DFT results

YCo3Al2 (P6/mmm) was studied in DFT (r2SCAN), where its colour CIELAB (L*) equals 78, its colour CIELAB (a*) equals 0.00, its colour CIELAB (b*) equals 5 and its colour CIELAB (C*) equals 5. Ba3CaTe4 (P4/mmm) was studied in DFT (PBEsol), where its lowest optical phonon at the zone centre (negative if imaginary) equals 29.14 cm⁻¹, its mean electronic relative permittivity equals 6.436 and its long-wavelength refractive index (mean over directions) equals 2.537.